First-principles data

r2SCAN run on Y3MgN (Cmmm) finished: plasma energy = 1.62 eV, square root of the mean-square Fermi velocity = 1.94 ×10⁵ m/s, figure of merit ρ_0λ = 41.7 ×10⁻¹⁶ Ω m², plasma frequency along the direction where it is lowest = 1.13 eV, largest principal value of ω_p = 1.96 eV, resistivity–mean free path product along the best axis = 28.8 ×10⁻¹⁶ Ω m²
r2SCAN run on Sr2Cu3O2Se2 (I4/mmm) finished: plasma energy = 1.26 eV, square root of the mean-square Fermi velocity = 2.11 ×10⁵ m/s, figure of merit ρ_0λ = 72.1 ×10⁻¹⁶ Ω m², plasma frequency along the direction where it is lowest = 0.13 eV, largest principal value of ω_p = 1.54 eV, resistivity–mean free path product along the best axis = 48.3 ×10⁻¹⁶ Ω m²
r2SCAN run on Ta5Nb4W (P4/mmm) finished: plasma energy = 7.56 eV, square root of the mean-square Fermi velocity = 5.67 ×10⁵ m/s, figure of merit ρ_0λ = 5.17 ×10⁻¹⁶ Ω m², plasma frequency along the direction where it is lowest = 6.14 eV, largest principal value of ω_p = 8.18 eV, resistivity–mean free path product along the best axis = 4.37 ×10⁻¹⁶ Ω m²
r2SCAN run on ScPd9Cu2 (P4/mmm) finished: plasma energy = 4.33 eV, square root of the mean-square Fermi velocity = 3.46 ×10⁵ m/s, figure of merit ρ_0λ = 11.5 ×10⁻¹⁶ Ω m², plasma frequency along the direction where it is lowest = 3.86 eV, largest principal value of ω_p = 4.54 eV, resistivity–mean free path product along the best axis = 10.5 ×10⁻¹⁶ Ω m²
r2SCAN run on Ba4Sr5Zn2 (P2/m) finished: plasma energy = 1.26 eV, square root of the mean-square Fermi velocity = 2.24 ×10⁵ m/s, figure of merit ρ_0λ = 75.3 ×10⁻¹⁶ Ω m², plasma frequency along the direction where it is lowest = 0.81 eV, largest principal value of ω_p = 1.55 eV, resistivity–mean free path product along the best axis = 52.8 ×10⁻¹⁶ Ω m²
r2SCAN run on VMoMnFeAl (R3m) finished: plasma energy = 1.14 eV, square root of the mean-square Fermi velocity = 1.79 ×10⁵ m/s, figure of merit ρ_0λ = 70.9 ×10⁻¹⁶ Ω m², plasma frequency along the direction where it is lowest = 0.64 eV, largest principal value of ω_p = 1.33 eV, resistivity–mean free path product along the best axis = 54.4 ×10⁻¹⁶ Ω m²
r2SCAN run on La3Y5S8 (R-3m) finished: plasma energy = 5.46 eV, square root of the mean-square Fermi velocity = 7.32 ×10⁵ m/s, figure of merit ρ_0λ = 12.9 ×10⁻¹⁶ Ω m², plasma frequency along the direction where it is lowest = 5.39 eV, largest principal value of ω_p = 5.58 eV, resistivity–mean free path product along the best axis = 12.2 ×10⁻¹⁶ Ω m²
r2SCAN run on LiPtBe4 (F-43m) finished: plasma energy = 6.08 eV, square root of the mean-square Fermi velocity = 6.73 ×10⁵ m/s, figure of merit ρ_0λ = 9.33 ×10⁻¹⁶ Ω m²
r2SCAN run on La2Ir4AuGe3 (P-4m2) finished: plasma energy = 3.24 eV, square root of the mean-square Fermi velocity = 4.02 ×10⁵ m/s, figure of merit ρ_0λ = 20.2 ×10⁻¹⁶ Ω m², plasma frequency along the direction where it is lowest = 1.81 eV, largest principal value of ω_p = 3.76 eV, resistivity–mean free path product along the best axis = 15.3 ×10⁻¹⁶ Ω m²
r2SCAN run on Ba8PdAg2Au (P2/m) finished: plasma energy = 1.99 eV, square root of the mean-square Fermi velocity = 2.91 ×10⁵ m/s, figure of merit ρ_0λ = 39.7 ×10⁻¹⁶ Ω m², plasma frequency along the direction where it is lowest = 1.64 eV, largest principal value of ω_p = 2.26 eV, resistivity–mean free path product along the best axis = 30.8 ×10⁻¹⁶ Ω m²
r2SCAN run on Sc5MnIr6 (Immm) finished: plasma energy = 4.52 eV, square root of the mean-square Fermi velocity = 7.36 ×10⁵ m/s, figure of merit ρ_0λ = 18.8 ×10⁻¹⁶ Ω m², plasma frequency along the direction where it is lowest = 4.41 eV, largest principal value of ω_p = 4.62 eV, resistivity–mean free path product along the best axis = 17.6 ×10⁻¹⁶ Ω m²
r2SCAN run on Sc2ZrAl6 (P6/mmm) finished: plasma energy = 4.29 eV, square root of the mean-square Fermi velocity = 6.46 ×10⁵ m/s, figure of merit ρ_0λ = 17.7 ×10⁻¹⁶ Ω m², plasma frequency along the direction where it is lowest = 2.91 eV, largest principal value of ω_p = 6.18 eV, resistivity–mean free path product along the best axis = 9.06 ×10⁻¹⁶ Ω m²
r2SCAN run on MnPt5Zn2 (I4/mmm) finished: plasma energy = 3.98 eV, square root of the mean-square Fermi velocity = 3.78 ×10⁵ m/s, figure of merit ρ_0λ = 14.3 ×10⁻¹⁶ Ω m², plasma frequency along the direction where it is lowest = 3.25 eV, largest principal value of ω_p = 4.30 eV, resistivity–mean free path product along the best axis = 12.0 ×10⁻¹⁶ Ω m²
r2SCAN run on BaPt2Zn3 (P6/mmm) finished: plasma energy = 5.42 eV, square root of the mean-square Fermi velocity = 7.61 ×10⁵ m/s, figure of merit ρ_0λ = 13.9 ×10⁻¹⁶ Ω m², plasma frequency along the direction where it is lowest = 4.28 eV, largest principal value of ω_p = 7.18 eV, resistivity–mean free path product along the best axis = 8.26 ×10⁻¹⁶ Ω m²
r2SCAN run on PtAu5Zn6 (Immm) finished: plasma energy = 8.22 eV, square root of the mean-square Fermi velocity = 12.5 ×10⁵ m/s, figure of merit ρ_0λ = 9.38 ×10⁻¹⁶ Ω m², plasma frequency along the direction where it is lowest = 7.79 eV, largest principal value of ω_p = 8.50 eV, resistivity–mean free path product along the best axis = 8.65 ×10⁻¹⁶ Ω m²
r2SCAN run on NiPt3 (Cmmm) finished: plasma energy = 6.92 eV, square root of the mean-square Fermi velocity = 5.47 ×10⁵ m/s, figure of merit ρ_0λ = 6.36 ×10⁻¹⁶ Ω m², plasma frequency along the direction where it is lowest = 6.48 eV, largest principal value of ω_p = 7.56 eV, resistivity–mean free path product along the best axis = 5.59 ×10⁻¹⁶ Ω m²
r2SCAN run on La5Rh2Ga (I4/mcm) finished: plasma energy = 2.36 eV, square root of the mean-square Fermi velocity = 2.53 ×10⁵ m/s, figure of merit ρ_0λ = 24.9 ×10⁻¹⁶ Ω m², plasma frequency along the direction where it is lowest = 2.11 eV, largest principal value of ω_p = 2.48 eV, resistivity–mean free path product along the best axis = 23.1 ×10⁻¹⁶ Ω m²
r2SCAN run on RhIrTaO6 (P42nm) finished: plasma energy = 0.31 eV, square root of the mean-square Fermi velocity = 1.61 ×10⁵ m/s, plasma frequency along the direction where it is lowest = 0.20 eV, largest principal value of ω_p = 0.35 eV, resistivity–mean free path product along the best axis = 914 ×10⁻¹⁶ Ω m², transport spin polarization P_t = -71 %
r2SCAN run on Ba3Au4In7 (C2/m) finished: plasma energy = 3.30 eV, square root of the mean-square Fermi velocity = 4.45 ×10⁵ m/s, figure of merit ρ_0λ = 23.5 ×10⁻¹⁶ Ω m², plasma frequency along the direction where it is lowest = 2.71 eV, largest principal value of ω_p = 3.70 eV, resistivity–mean free path product along the best axis = 19.6 ×10⁻¹⁶ Ω m²
r2SCAN run on VAl5 (P6_322) finished: plasma energy = 2.49 eV, square root of the mean-square Fermi velocity = 2.69 ×10⁵ m/s, figure of merit ρ_0λ = 24.3 ×10⁻¹⁶ Ω m², plasma frequency along the direction where it is lowest = 2.21 eV, largest principal value of ω_p = 2.61 eV, resistivity–mean free path product along the best axis = 22.6 ×10⁻¹⁶ Ω m²
r2SCAN run on HfAu4Al3 (R-3m) finished: plasma energy = 4.99 eV, square root of the mean-square Fermi velocity = 7.65 ×10⁵ m/s, figure of merit ρ_0λ = 17.1 ×10⁻¹⁶ Ω m², plasma frequency along the direction where it is lowest = 4.49 eV, largest principal value of ω_p = 5.22 eV, resistivity–mean free path product along the best axis = 16.3 ×10⁻¹⁶ Ω m²
r2SCAN run on Ru2PtGa3 (Cmmm) finished: plasma energy = 4.97 eV, square root of the mean-square Fermi velocity = 7.98 ×10⁵ m/s, figure of merit ρ_0λ = 16.4 ×10⁻¹⁶ Ω m², plasma frequency along the direction where it is lowest = 4.37 eV, largest principal value of ω_p = 5.55 eV, resistivity–mean free path product along the best axis = 13.4 ×10⁻¹⁶ Ω m²
r2SCAN+U run on SrCu3Pd4O12 (Im-3) finished: plasma energy = 0.64 eV, square root of the mean-square Fermi velocity = 1.20 ×10⁵ m/s, figure of merit ρ_0λ = 183 ×10⁻¹⁶ Ω m², transport spin polarization P_t = 83 %
r2SCAN run on CuCo5Se8 (F-43m) finished: plasma energy = 1.89 eV, square root of the mean-square Fermi velocity = 3.14 ×10⁵ m/s, figure of merit ρ_0λ = 45.9 ×10⁻¹⁶ Ω m², transport spin polarization P_t = 99 %